First-principles data

ThCo2Sn2(1 0 0) surface in P4/nmm, outermost layer ThCo2Sn2, subsurface ThCo2Sn2 by r²SCAN → scalar surface stress ½ Tr f (positive if tensile) 1.7 N/m
CaYAgAl in F-43m by r²SCAN → R at λ = 450 nm 45 %, R at λ = 550 nm 42 %, R at λ = 633 nm 47 %, R at λ = 650 nm 48 %